Calculated properties

DD-r2SCANH run on SiCl4 (space group I-42m) finished: computed Eg = 9.78 eV
r2SCAN+SOC run on Cu2GeS3 (space group Imm2) (remark: The undoped crystal's own electrons and holes change the coefficient by 10 μV/K or more up to 10²⁰ per cm³ at 300 K, up to 10²⁰ at 600 K and up to 10²¹ at 900 K, and the second set's often at heavier doping and lower temperature too. Those values, of which some even have their sign reversed, hang on the overlap, and on giving electrons and holes the same relaxation time. r2SCAN can close a real gap. HSE06 gives these bands a gap of 0.65 eV) finished: undoped Seebeck coefficient at 300 K = -6 μV K⁻¹, undoped Seebeck coefficient at 600 K = -39 μV K⁻¹, undoped Seebeck coefficient at 900 K = -50 μV K⁻¹